Simulation summary

According to HSE06, B4As3P (I-42m) has a phonon thermal conductivity along a at 300 K from the BTE with HSE06 force constants of 361.70 W/(m K), a phononic thermal conductivity κ<sub>ph</sub> parallel to the crystallographic b axis at 300 K from the BTE at the HSE06 level of 361.70 W/(m K), a κ<sub>L</sub> along c at 300 K (HSE06, phonon BTE) of 253.10 W/(m K), a phonon MFP at 50% of cumulative κ<sub>L</sub> at 300 K from the HSE06 Boltzmann transport equation of 693.9 nm, a Tr(κ<sub>L</sub>)/3 of the isotope-pure crystal at 300 K from the phonon Boltzmann equation with HSE06 of 342.55 W/(m K) and a τ<sub>4ph</sub>⁻¹/τ<sub>tot</sub>⁻¹ for heat-carrying phonons at T = 300 K (HSE06, Boltzmann equation) of 6.0 %. At the HSE06 level, SiTe<sub>2</sub>O<sub>8</sub> (P2) shows a phonon thermal conductivity along a at 300 K from the BTE with HSE06 force constants of 4.92 W/(m K), a phononic thermal conductivity κ<sub>ph</sub> parallel to the crystallographic b axis at 300 K from the BTE at the HSE06 level of 16.65 W/(m K), a κ<sub>L</sub> along c at 300 K (HSE06, phonon BTE) of 16.41 W/(m K), a phonon MFP at 50% of cumulative κ<sub>L</sub> at 300 K from the HSE06 Boltzmann transport equation of 40.7 nm, a Tr(κ<sub>L</sub>)/3 of the isotope-pure crystal at 300 K from the phonon Boltzmann equation with HSE06 of 12.77 W/(m K) and a τ<sub>4ph</sub>⁻¹/τ<sub>tot</sub>⁻¹ for heat-carrying phonons at T = 300 K (HSE06, Boltzmann equation) of 17.3 %. At the HSE06 level, Na<sub>2</sub>ZnPtO<sub>4</sub> (P2/m) shows a phonon thermal conductivity along a at 300 K from the BTE with HSE06 force constants of 6.23 W/(m K), a phononic thermal conductivity κ<sub>ph</sub> parallel to the crystallographic b axis at 300 K from the BTE at the HSE06 level of 15.16 W/(m K), a κ<sub>L</sub> along c at 300 K (HSE06, phonon BTE) of 4.44 W/(m K), a phonon MFP at 50% of cumulative κ<sub>L</sub> at 300 K from the HSE06 Boltzmann transport equation of 19.2 nm, a Tr(κ<sub>L</sub>)/3 of the isotope-pure crystal at 300 K from the phonon Boltzmann equation with HSE06 of 8.65 W/(m K) and a τ<sub>4ph</sub>⁻¹/τ<sub>tot</sub>⁻¹ for heat-carrying phonons at T = 300 K (HSE06, Boltzmann equation) of 11.3 %.